{"formula": "YAuInAl4", "sg": "P4/mmm", "case": "on the lattice of YRhInAl4", "xc": "DFT-r2SCAN", "phonon contribution to the basal-plane electrical resistivity at room temperature [μΩ cm]": 17.60, "c-axis resistivity due to electron-phonon scattering at room temperature [μΩ cm]": 31.68, "λe-ph": 0.437, "electronic MFP λe (T = 300 K) [nm]": 9.532}
{"formula": "Ca₄CuZn", "sg": "#123", "xc": "DFT-r2SCAN", "resistivity–mean free path product along the worst axis [×10⁻¹⁶ Ω m²]": 15.9, "transport spin polarization [%]": -4}
{"formula": "sillenite-type Bi₁₂SiO₂₀", "case": "P_Si center, at the chemical potential limit most favorable to the defect", "xc": "r2SCAN with HSE06 band edges", "formation energy with the Fermi level at midgap [eV]": -0.96}
{"formula": "TiSnO3", "sg": "P21/m", "case": "interstitial O, in the growth that favours it most", "xc": "r2SCAN+rVV10 with HSE06 band edges", "formation energy with the Fermi level at midgap [eV]": 1.29}
{"formula": "Y₆Ga₂N", "sg": "#225", "xc": "DFT-PBEsol", "shear modulus G [GPa]": 45.5, "modulus of elasticity [GPa]": 112}
{"formula": "Pd₇ZnSb₂", "sg": "#139", "xc": "DFT-r2SCAN", "magnitude of e²qQ/h at the Sb site [MHz]": 117, "max. NQR freq. (Sb) [MHz]": 35.0}
{"formula": "WCo2RuP4", "sg": "P-6m2", "xc": "DFT-r2SCAN", "number of electrons in occupied 3p states per P atom": 3.5, "band center ε_3p − EF of occupied P states [eV]": -5.27}
{"formula": "β-WO₃", "sg": "#60", "case": "V_W center", "xc": "r2SCAN with HSE06 band edges", "remark": "further charges may be stable", "(-2/-6) level relative to the valence band maximum [eV]": 2.24, "(-2/-6) level's depth below the conduction band minimum [eV]": 0.64}
{"formula": "SrPdS2", "sg": "Cmcm", "xc": "DFT-r2SCAN", "EFG Vzz (Sr) [×10²¹ V/m²]": -7.56, "ηQ(Sr)": 0.98, "magnitude of e²qQ/h at the Sr site [MHz]": 55.7, "max. NQR freq. (Sr) [MHz]": 8.52, "EFG Vzz (S) [×10²¹ V/m²]": -12.2, "ηQ(S)": 0.17}
{"formula": "In₃GaP₄", "sg": "#121", "xc": "DFT-r2SCAN", "density [g/cm³]": 4.60, "energy above the convex hull of competing phases [meV atom⁻¹]": 11, "cohesive energy (E_coh) [eV per atom]": 3.35}
{"formula": "chalcopyrite GaAlAs₂", "case": "(1 0 1) slab, terminated by a half layer of As over Ga, As and Al, from the bulk band edges", "xc": "DFT-HSE06", "surface IP [eV]": 5.3}
{"formula": "LiPuCl₆", "sg": "#162", "xc": "r2SCAN+rVV10", "NN Pu–Cl separation [Å]": 2.52, "NN Li–Cl separation [Å]": 2.56}
{"formula": "InAlCr₂O₆", "sg": "#146", "case": "at T = 300 K", "xc": "r2SCAN+U", "cutoff frequency for 50% of the phonon heat transport [cm^-1]": 78, "cutoff frequency for 90% of the phonon heat transport [cm^-1]": 238}
{"formula": "amorphous B2Si2O7 on SiGe", "xc": "dielectric-dependent PBE0", "remark": "a learned potential made the glass; this method failed its lab check", "calculated Eg (insulator) [eV]": 10.426}
{"formula": "PtS6Br2", "sg": "P-1", "xc": "DFT-HSE06", "calculated VBM–CBM gap [eV]": 2.4}
{"formula": "BiGa₂SbO₈", "sg": "#65", "xc": "r2SCAN shifted to the HSE06 gap", "index of refraction along a at a wavelength of 589 nm": 2.37, "index of refraction along b at a wavelength of 589 nm": 2.20, "n (E ∥ c, λ = 589 nm)": 2.21}
{"formula": "C₃H₉F₆N₃O₂V₂", "sg": "#17", "xc": "r2SCAN+U+rVV10 shifted to the HSE06 gap", "long-wavelength limit of the optical refractive index n∞": 1.60, "high-frequency dielectric constant": 2.56, "refractive index n (λ = 589 nm)": 1.62, "long-wavelength birefringence": 0.192, "birefringence at 589 nm": 0.204, "Abbe number": 47}
{"formula": "Mg2AsN3", "sg": "Cmc21", "xc": "DFT-r2SCAN", "wavenumber of the most intense infrared band [cm^-1]": 448, "IR intensity of the most intense mode [km/mol]": 990, "total integrated IR intensity [km/mol]": 5265, "highest infrared-active longitudinal optical mode frequency [cm^-1]": 915}
{"formula": "TlAgB₂Br₈", "sg": "#148", "xc": "r2SCAN+rVV10", "effective mass of electrons in the (001) plane [m_e]": 0.61, "me* along c [m_e]": 1.0}
{"formula": "Ag₂MgSnSe₄", "sg": "#121", "case": "free carriers (electrons)", "xc": "HSE06 with spin–orbit coupling", "thermoelectric power at 900 K and a carrier density of 1e+18 cm⁻³ [μV/K]": -398, "thermoelectric power at 900 K and a carrier density of 1e+19 cm⁻³ [μV/K]": -213, "thermoelectric power at 900 K and a carrier density of 1e+20 cm⁻³ [μV/K]": -85}
{"formula": "YIrC", "sg": "P42/mmc", "xc": "DFT-r2SCAN", "spin-orbit-corrected cohesive energy E_coh [eV per atom]": 6.65}
{"formula": "VW₂Al₈", "sg": "#12", "xc": "DFT-r2SCAN", "saturation magnetization [T]": 0.063, "spin polarisation P(EF) [%]": -45}
{"formula": "GdYSe₂F₂", "sg": "#99", "xc": "r2SCAN shifted to the HSE06 gap", "calculated energy difference ΔE (absorption onset minus band gap) [eV]": 0.37, "E_onset (direct absorption, α = 10/μm) [eV]": 3.02, "coefficient of direct absorption for 589 nm light [per μm]": 0.61, "ideal solar cell efficiency for a 0.5 μm thick absorber with direct absorption only [%]": 16.9}
{"formula": "BaCuCm₂O₅", "sg": "#127", "xc": "DFT-r2SCAN", "energy separation to the next valence band of the same spin [eV]": 0.00}
{"formula": "SrGa₆", "sg": "#123", "xc": "DFT-r2SCAN", "volume-specific absorption cross-section σ_abs/V of a small sphere in H₂O (400–700 nm) [μm²/μm³]": 11, "volume-specific absorption cross-section σ_abs/V of a small sphere in H₂O (700–1350 nm) [μm²/μm³]": 3.5}
{"formula": "Nb₂MnFe₃", "sg": "#194", "xc": "DFT-r2SCAN", "interband imaginary permittivity ε″ at 3 eV": 18, "interband imaginary permittivity ε″ at 5 eV": 11}
{"formula": "RbCrGeSe3", "sg": "P21/m", "xc": "r2SCAN+rVV10", "CBM effective mass [m_e]": 0.77}
{"formula": "Ga₂AsP(100) [P-4m2] [zincblende (110)] covered by Sb₂Se₃(100) [Pnma]", "xc": "r2SCAN+rVV10 with HSE06 band edges", "valence band offset of the film with respect to the substrate [eV]": -0.71, "conduction band offset of the film with respect to the substrate [eV]": -1.13}
{"formula": "Pt₆SiGe₃", "sg": "#12", "case": "-0.8% strain applied along the [100] axis", "xc": "DFT-HSE06", "atomic volume [Å³ per atom]": 16}
{"formula": "Sr₆Ag₅Sn", "sg": "#65", "xc": "DFT-r2SCAN", "EFG Vzz (Sn) [×10²¹ V/m²]": -6.38, "ηQ(Sn)": 0.59}
{"formula": "Cs₂CuNiCl₆", "sg": "#164", "xc": "DFT-PBEsol", "remark": "doubtful: the cell isn't fully relaxed", "density of electronic states g(E) within roughly 0.2 eV on either side of the Fermi level [states/eV per atom]": 0.628, "spin polarization near the Fermi level [%]": -60.74, "largest local magnetic moment (spin contribution) [Bohr magnetons]": 1.464}
{"formula": "NbP(001) [I4₁md]/Yb(100) [Fm-3m]", "xc": "r2SCAN+rVV10", "shortest interatomic distance across the interface [Å]": 2.94}